- ordered ZnTe0.5Se0.5 [I-42d], p-type conduction: r²SCAN + spin-orbit coupling thermopower at 900 K for a doping level of 1e+18 cm⁻³ 644 uV/K, thermopower at 900 K for a doping level of 1e+19 cm⁻³ 447 uV/K, thermopower at 900 K for a doping level of 1e+20 cm⁻³ 257 uV/K, thermopower at 900 K for a doping level of 1e+21 cm⁻³ 106 uV/K
- BaSb2O6 [P-31m], holes: r²SCAN + spin-orbit coupling thermopower at 900 K for a doping level of 1e+18 cm⁻³ 896 uV/K, thermopower at 900 K for a doping level of 1e+19 cm⁻³ 697 uV/K, thermopower at 900 K for a doping level of 1e+20 cm⁻³ 499 uV/K, thermopower at 900 K for a doping level of 1e+21 cm⁻³ 301 uV/K
- Ag3BiS3 [R3c], holes: HSE06 + spin-orbit coupling thermopower at 900 K for a doping level of 1e+18 cm⁻³ 548 uV/K, thermopower at 900 K for a doping level of 1e+19 cm⁻³ 353 uV/K, thermopower at 900 K for a doping level of 1e+20 cm⁻³ 169 uV/K
- N2WZn [P6_3/mmc], negative charge carriers (e⁻): r²SCAN + spin-orbit coupling (remark: The undoped crystal's own electrons and holes change the coefficient by 10 μV/K or more up to 10¹⁸ per cm³ at 600 K and up to 10¹⁹ at 900 K, and the second set's often at heavier doping and lower temperature too. Those values hang on the gap, and on giving electrons and holes the same relaxation time. r2SCAN usually makes a gap too narrow. HSE06 gives these bands a gap of 0.95 eV) thermopower at 900 K for a doping level of 1e+18 cm⁻³ -143 uV/K, thermopower at 900 K for a doping level of 1e+19 cm⁻³ -330 uV/K, thermopower at 900 K for a doping level of 1e+20 cm⁻³ -304 uV/K, thermopower at 900 K for a doping level of 1e+21 cm⁻³ -132 uV/K